First-principles data

- MgLi2SiSSe3 (#8): DFT (LDA) volume of the conventional unit cell (Z = 2) 342.8 Å³